First-principles data

Crystal & Symmetry & Method & Result \\
\hline
indium phosphate (InPO$_4$) & I4$_1$/amd & GGA-PBEsol & mean electronic relative permittivity 3.475; mean linear thermal expansion coefficient at 300 K 6.395 10⁻⁶/K; thermal expansion coefficient across the c axis at 300 K 8.163 10⁻⁶/K; thermal expansion coefficient along the c axis at 300 K 2.858 10⁻⁶/K; mean Grüneisen parameter at 300 K 1.041; heat capacity at constant pressure at 300 K 102.66 J/(mol K) \\
YAu3S3 & P2/c & PET-MAD, harmonic, at constant volume, on a structure that the potential relaxed and DFT didn't & harmonic heat capacity at 298 K by a learned potential 161.0 J/(mol K) \\